Task: estimate the derived from r2SCAN and from the RPA on the volume (on r2SCAN's orbitals) result for CaAg4Ga2 in I4/mmm.
Answer: contraction due to the RPA correction 0.8 %